First-principles data

Compound; Symmetry; Functional; Result
In1 O3 Rh1; P21/c, No. 14; the study of doping limits (r2SCAN, against HSE06's band edges); "n-type doping limit below the conduction band minimum 0.535 eV; VBM-referenced Fermi energy at the hole-doping limit -0.80 eV"
orthorhombic barium metagermanate; -; the study of doping limits (r2SCAN, against HSE06's band edges); "n-type doping limit below the conduction band minimum 0.57 eV; VBM-referenced Fermi energy at the hole-doping limit 1.29 eV"
Sr6SnO8; Fm-3m; the study of doping limits (r2SCAN, against HSE06's band edges); "n-type doping limit below the conduction band minimum -0.01 eV; VBM-referenced Fermi energy at the hole-doping limit 1.50 eV; min(n-type doping limit below CBM, p-type doping limit above VBM) -0.01 eV"
Ge2 Hf1 O6; C2/c, No. 15; the study of doping limits (r2SCAN, against HSE06's band edges); n-type doping limit below the conduction band minimum 0.94 eV
Ag2 Ge1 Hg1 Se2 Te2; C2, No. 5; the study of doping limits (r2SCAN, against HSE06's band edges); "n-type doping limit below the conduction band minimum -0.156 eV; VBM-referenced Fermi energy at the hole-doping limit 0.13 eV"